Calculated properties

| Compound | Symmetry | Case | Theory | E_ad (intact CH4, r2SCAN) [eV] |
|---|---|---|---|---|
| trigonal Fe7Ni2 | P-3m1 | (01-13) face | r²SCAN | -0.05 |